{"formula": "monoclinic KSbSe2", "sg": "P2/c", "xc": "DFT-PBE", "volume of the unit cell (Z = 4) [Å³]": 553.9}
{"formula": "monoclinic BiGaS", "sg": "C2/m", "xc": "rev-vdW-DF2", "volume of the unit cell [Å³]": 323.8, "number of atoms in the cell": 12}